Computed values

Within r2SCAN, the (10$\bar{1}$1) face of NiCu$_3$ (R$\bar{3}$m) (outermost layer a half-occupied layer of Cu, subsurface Cu and Ni) is found to have a γ$_{surf}$ of 1.92 J/m2.
The (211) face of In$_2$Se$_2$S (I4$_1$md) was studied in r²SCAN+rVV10, where its γ$_{surf}$ equals 0.46 J/m2.
The (110) face of K$_2$NaNiF$_6$ (I4/mmm) (outermost layer a half-occupied layer of K, subsurface F) was studied in r²SCAN+U, where its γ$_{surf}$ equals 0.55 J/m2.
Within r²SCAN+rVV10, the (111) surface of NaAgSnTe2 (Pnma) (remark: perhaps lowered by a distortion) is found to have a γ$_{surf}$ of 0.42 J/m2.